Computed values

mBEEF run on rhombohedral Sr₂PdCu (R3m), ε_biax = -3% in the (112̄0) plane finished: DOS within ~0.2 eV of EF = 0.644 states/eV per atom, average Fermi velocity = 4.731 10⁵ m/s